Computed values

crystal & symmetry & theory & result \\
\hline
WGeSi & I4mm & PET-MAD-S 1.6 (machine-learned potential) & unit-cell volume (6 atoms) 85.07 Å³ \\
tetragonal SiS2 & - & PBE & unit-cell volume 277.7 Å³; number of atoms in the cell 12 \\
Ga5AlSb6 & P3m1 & PET-MAD-S 1.6 (machine-learned potential) & unit-cell volume 348.2 Å³; number of formula units Z 1; volume per atom 29.02 Å³ \\
LiLu2Pt & Fm-3m & SevenNet-l3i5 (machine-learned potential) & unit-cell volume 326.8 Å³; number of atoms in the cell 16; volume per atom 20.42 Å³ \\
Rb2SBr6 & Fm-3m & r2SCAN+rVV10 & unit-cell volume 1103 Å³; number of atoms in the cell 36 \\
MnFe4 & I4/mmm & MEAM (force field) & unit-cell volume 118.3 Å³; number of atoms in the cell 10 \\
NbSiBi & P4/nmm & PBEsol & unit-cell volume (Z = 2) 114.6 Å³ \\
LaCuZn2Al & Imm2 & r2SCAN+D3(BJ) & unit-cell volume 186.7 Å³; number of formula units Z 2 \\
Mg3Fe4V6O24 & P-1 & r2SCAN+U & unit-cell volume (Z = 1) 461.4 Å³ \\
Hf3Mo2Ga3 & P63/mcm & LDA & unit-cell volume 267.4 Å³; number of atoms in the cell 16 \\
Pt7AlGe2 & I4/mmm & r2SCAN+D3(BJ)-ATM & unit-cell volume 314.6 Å³; number of atoms in the cell 20 \\
Na2Be5P4 & P-4m2 & PBE & unit-cell volume (Z = 1) 160.4 Å³; volume per atom 14.58 Å³ \\
La2PdZnSb2O2 & P-4m2 & PBEsol & unit-cell volume (8 atoms) 163.6 Å³ \\
MoRu & Pmma & HSEsol & unit-cell volume 56.17 Å³; number of formula units Z 2; volume per atom 14.04 Å³ \\
RhPd3Cu4 & Im-3m & r2SCAN & unit-cell volume 209.6 Å³; number of formula units Z 2 \\
Ti2CN & R-3m & r2SCAN & unit-cell volume (hexagonal axes) 117.5 Å³; number of atoms in the cell 12 \\